* SrCd₂As₂ [P-3m1]: HSE06 + SOC intrinsic Seebeck coefficient at 600 K with DOS scattering -698 uV/K, intrinsic Seebeck coefficient at 900 K with DOS scattering -468 uV/K
* Ag₂SiF₆ [C2/m]: r²SCAN E_above_hull 0.0 meV atom⁻¹, crystal binding energy relative to isolated atoms 4.21 eV per atom, density ρ 5.09 g/cm^3
* ordered W₀.₅Mo₀.₅Se₂ [P-3m1]: HSE06 + SOC intrinsic conductivity normalised by the relaxation time τ at 900 K 0.0040 ×10¹⁸ per Ω m s
* Ca2MgAu3Ge4 [P-4m2]: r²SCAN density of electronic states at εF 0.31 per eV per atom
* AuSnSb [Pmn2₁], lattice fixed to that of NiSnSb: GGA-PBEsol calculated bandgap 0.00 eV
* Pd₃Pt₂In₄ [C2/m]: r²SCAN density of electronic states at εF 0.28 per eV per atom
* rhombohedral CoZrF₆: HSE maximum absolute local magnetic moment on Co (atomic-sphere integration) 2.67 μB
* Hf₅ZrN₃ [C2/m]: r²SCAN elongation of the equilibrium morphology 1.04, Wulff shape flatness 1.01, weighted surface energy γ̄ (Wulff shape) 2.17 J/m2, formation energy of a 5 nm nanoparticle -1.083 eV per atom, sphericity of the Wulff shape 0.93
* ordered Rb₀.₈K₀.₂H [R-3m]: r2SCAN+D3(BJ) (remark: doubtful) orientationally averaged effective hole mass (harmonic average) 1.024 m_e
* BiPtSe [P2₁3]: r²SCAN Bi 6s projected DOS at the Fermi level (states/eV per Bi atom) 0.097, Bi 6p projected DOS at the Fermi level (states/eV per Bi atom) 0.22, Pt 5d projected DOS at the Fermi level (states/eV per Pt atom) 0.54, Se 4p projected DOS at the Fermi level (states/eV per Se atom) 0.47
* α-Pt₂Si(112) grown on tetragonal InGaP₂(112) [zincblende (110)]: r2SCAN+rVV10 (remark: this method failed a lab check: work of separation) work of separation W_sep 1.87 J/m2
* CaCuSn₂ [Cmcm]: r²SCAN per-atom electron population of the occupied Cu(3d) states 9.8, occupied Cu 3d band centre relative to EF -3.50 eV, per-atom electron population of the occupied Sn(5s) states 1.5, occupied Sn 5s band centre relative to EF -7.65 eV, per-atom electron population of the occupied Sn(5p) states 3.3, occupied Sn 5p band centre relative to EF -2.94 eV